First-principles data

VCoRhGe [I-4m2] | r2SCAN | 11 component of the elastic stiffness tensor in Voigt notation 267 GPa | 12 component of the elastic stiffness tensor in Voigt notation 172 GPa | 13 component of the elastic stiffness tensor in Voigt notation 190 GPa | 33 component of the elastic stiffness tensor in Voigt notation 310 GPa | 44 component of the elastic stiffness tensor in Voigt notation 83.6 GPa | 66 component of the elastic stiffness tensor in Voigt notation 118 GPa
MgSb4Te7 [P-3m1] | r2SCAN+rVV10 | 11 component of the elastic stiffness tensor in Voigt notation 76.4 GPa | 12 component of the elastic stiffness tensor in Voigt notation 22.4 GPa | 13 component of the elastic stiffness tensor in Voigt notation 19.9 GPa | 33 component of the elastic stiffness tensor in Voigt notation 36.5 GPa | 44 component of the elastic stiffness tensor in Voigt notation 19.7 GPa | 14 component of the elastic stiffness tensor in Voigt notation 8.3 GPa
ScTa3C4 [Cmmm] | r2SCAN | 44 component of the elastic stiffness tensor in Voigt notation 201 GPa | 55 component of the elastic stiffness tensor in Voigt notation 259 GPa | 66 component of the elastic stiffness tensor in Voigt notation 200 GPa
Sr4IrGa3 [Pmm2] | r2SCAN | 44 component of the elastic stiffness tensor in Voigt notation 23.1 GPa | 55 component of the elastic stiffness tensor in Voigt notation 17.7 GPa | 66 component of the elastic stiffness tensor in Voigt notation 24.9 GPa
MgZrIn [Amm2] | r2SCAN | 44 component of the elastic stiffness tensor in Voigt notation 59.3 GPa | 55 component of the elastic stiffness tensor in Voigt notation 58.5 GPa | 66 component of the elastic stiffness tensor in Voigt notation 75.9 GPa
Na2Ba2UO2S4 [P-1] | r2SCAN | 11 component of the elastic stiffness tensor in Voigt notation 74.0 GPa | 12 component of the elastic stiffness tensor in Voigt notation 16.5 GPa | 13 component of the elastic stiffness tensor in Voigt notation 28.3 GPa | 22 component of the elastic stiffness tensor in Voigt notation 83.8 GPa | 23 component of the elastic stiffness tensor in Voigt notation 34.8 GPa | 33 component of the elastic stiffness tensor in Voigt notation 78.9 GPa
ZrGa [Cmcm] | r2SCAN | 11 component of the elastic stiffness tensor in Voigt notation 177 GPa | 12 component of the elastic stiffness tensor in Voigt notation 69.1 GPa | 13 component of the elastic stiffness tensor in Voigt notation 100 GPa | 22 component of the elastic stiffness tensor in Voigt notation 281 GPa | 23 component of the elastic stiffness tensor in Voigt notation 47.1 GPa | 33 component of the elastic stiffness tensor in Voigt notation 215 GPa
C14 Laves phase LuRu2 | r2SCAN | 11 component of the elastic stiffness tensor in Voigt notation 264 GPa | 12 component of the elastic stiffness tensor in Voigt notation 173 GPa | 13 component of the elastic stiffness tensor in Voigt notation 148 GPa | 33 component of the elastic stiffness tensor in Voigt notation 250 GPa | 44 component of the elastic stiffness tensor in Voigt notation 49.0 GPa
Sr2LaInSe4 [P2/m] | r2SCAN+rVV10 | 44 component of the elastic stiffness tensor in Voigt notation 33.7 GPa | 55 component of the elastic stiffness tensor in Voigt notation 34.4 GPa | 66 component of the elastic stiffness tensor in Voigt notation 23.8 GPa | 15 component of the elastic stiffness tensor in Voigt notation -17.2 GPa | 25 component of the elastic stiffness tensor in Voigt notation 11.9 GPa | 35 component of the elastic stiffness tensor in Voigt notation -0.2 GPa
triclinic dicalcium phosphate [P1] | r2SCAN | 11 component of the elastic stiffness tensor in Voigt notation 155 GPa | 12 component of the elastic stiffness tensor in Voigt notation 50.3 GPa | 13 component of the elastic stiffness tensor in Voigt notation 32.3 GPa | 22 component of the elastic stiffness tensor in Voigt notation 157 GPa | 23 component of the elastic stiffness tensor in Voigt notation 49.5 GPa | 33 component of the elastic stiffness tensor in Voigt notation 147 GPa
LaVNiP2 [I-4m2] | r2SCAN | 11 component of the elastic stiffness tensor in Voigt notation 209 GPa | 12 component of the elastic stiffness tensor in Voigt notation 59.8 GPa | 13 component of the elastic stiffness tensor in Voigt notation 79.0 GPa | 33 component of the elastic stiffness tensor in Voigt notation 128 GPa | 44 component of the elastic stiffness tensor in Voigt notation 46.2 GPa | 66 component of the elastic stiffness tensor in Voigt notation 78.9 GPa
Mn2Ga2Sn [C2/m] | r2SCAN | 11 component of the elastic stiffness tensor in Voigt notation 109 GPa | 12 component of the elastic stiffness tensor in Voigt notation 51.9 GPa | 13 component of the elastic stiffness tensor in Voigt notation 5.2 GPa | 22 component of the elastic stiffness tensor in Voigt notation 126 GPa | 23 component of the elastic stiffness tensor in Voigt notation 19.0 GPa | 33 component of the elastic stiffness tensor in Voigt notation 189 GPa
Hf2CuAs4 [P-4m2] | r2SCAN | 11 component of the elastic stiffness tensor in Voigt notation 215 GPa | 12 component of the elastic stiffness tensor in Voigt notation 86.2 GPa | 13 component of the elastic stiffness tensor in Voigt notation 84.1 GPa | 33 component of the elastic stiffness tensor in Voigt notation 136 GPa | 44 component of the elastic stiffness tensor in Voigt notation 63.3 GPa | 66 component of the elastic stiffness tensor in Voigt notation 75.3 GPa
NbWTe4 [Cm] | r2SCAN+rVV10 | 46 component of the elastic stiffness tensor in Voigt notation -17.3 GPa
Hf2MoCr3 [R-3m] | r2SCAN | 11 component of the elastic stiffness tensor in Voigt notation 180 GPa | 12 component of the elastic stiffness tensor in Voigt notation 59.8 GPa | 13 component of the elastic stiffness tensor in Voigt notation 69.0 GPa | 33 component of the elastic stiffness tensor in Voigt notation 226 GPa | 44 component of the elastic stiffness tensor in Voigt notation 55.9 GPa | 14 component of the elastic stiffness tensor in Voigt notation 2.2 GPa
Pd3Cu2Ag [P4/mmm] | r2SCAN | 11 component of the elastic stiffness tensor in Voigt notation 208 GPa | 12 component of the elastic stiffness tensor in Voigt notation 116 GPa | 13 component of the elastic stiffness tensor in Voigt notation 155 GPa | 33 component of the elastic stiffness tensor in Voigt notation 171 GPa | 44 component of the elastic stiffness tensor in Voigt notation 84.2 GPa | 66 component of the elastic stiffness tensor in Voigt notation 49.7 GPa